Calculated properties

Crystal & Symmetry & System & Method & Result \\
\hline
AgNi$_2$TeO$_6$ & P1 & at a temperature of 300 K & r2SCAN+U & 3rd-order/2nd-order force ratio in percent for thermal displacements with classical statistics 16; percent 4-phonon contribution to τ⁻¹ of heat-carrying phonons 8; coherence contribution to lattice thermal conductivity in percent 4 \\
Th(AsO4)F & C2/m & at 300 K & r2SCAN & 3rd-order/2nd-order force ratio in percent for thermal displacements with classical statistics 15 \\
Zr$_2$RuPtSb$_2$ & I$\bar{4}$2d & at a temperature of 600 K & r2SCAN & 3rd-order/2nd-order force ratio in percent for thermal displacements with classical statistics 18; percent 4-phonon contribution to τ⁻¹ of heat-carrying phonons 8; coherence contribution to lattice thermal conductivity in percent 5 \\
double perovskite Ba$_2$LuRuO$_6$ & - & at a temperature of 300 K & r2SCAN & 3rd-order/2nd-order force ratio in percent for thermal displacements with classical statistics 16; percent 4-phonon contribution to τ⁻¹ of heat-carrying phonons 13; coherence contribution to lattice thermal conductivity in percent 3 \\
BiMgIO$_6$ & P312 & at a temperature of 300 K & r2SCAN & 3rd-order/2nd-order force ratio in percent for thermal displacements with classical statistics 14; percent 4-phonon contribution to τ⁻¹ of heat-carrying phonons 7; coherence contribution to lattice thermal conductivity in percent 5 \\
TaNbO2N2 & C2/m & at 300 K & r2SCAN & 3rd-order/2nd-order force ratio in percent for thermal displacements with classical statistics 13; percent 4-phonon contribution to τ⁻¹ of heat-carrying phonons 7; coherence contribution to lattice thermal conductivity in percent 5 \\
CdGaSbSe & R3m & at 300 K & r2SCAN+rVV10 & 3rd-order/2nd-order force ratio in percent for thermal displacements with classical statistics 19; percent 4-phonon contribution to τ⁻¹ of heat-carrying phonons 19; coherence contribution to lattice thermal conductivity in percent 1 \\
mazorite (tribasic barium phosphate) & - & at a temperature of 300 K & r2SCAN & 3rd-order/2nd-order force ratio in percent for thermal displacements with classical statistics 15; percent 4-phonon contribution to τ⁻¹ of heat-carrying phonons 16; coherence contribution to lattice thermal conductivity in percent 11 \\
ZnPdTeO$_6$ & P$\bar{3}$1c & at a temperature of 600 K & r2SCAN & 3rd-order/2nd-order force ratio in percent for thermal displacements with classical statistics 18; percent 4-phonon contribution to τ⁻¹ of heat-carrying phonons 16; coherence contribution to lattice thermal conductivity in percent 11 \\
Sr$_2$BiMnS$_5$ & Cmc2$_1$ & at a temperature of 300 K & r2SCAN & 3rd-order/2nd-order force ratio in percent for thermal displacements with classical statistics 21; percent 4-phonon contribution to τ⁻¹ of heat-carrying phonons 10; coherence contribution to lattice thermal conductivity in percent 27 \\
OsSb2 & Pnnm & at 600 K & r2SCAN & 3rd-order/2nd-order force ratio in percent for thermal displacements with classical statistics 18; percent 4-phonon contribution to τ⁻¹ of heat-carrying phonons 10; coherence contribution to lattice thermal conductivity in percent 1 \\
Ca3SbN & Pm-3m & at 600 K & r2SCAN & 3rd-order/2nd-order force ratio in percent for thermal displacements with classical statistics 19; percent 4-phonon contribution to τ⁻¹ of heat-carrying phonons 20; coherence contribution to lattice thermal conductivity in percent 10 \\